r2SCAN + spin-orbit coupling gives C₁₄H₁₂N₂NiO₂ (space group #14) a band gap Eg including spin-orbit coupling (r2SCAN) of 1.81 eV. r2SCAN + spin-orbit coupling gives NaRb₃Se₂ (space group #72) a band gap Eg including spin-orbit coupling (r2SCAN) of 2.31 eV.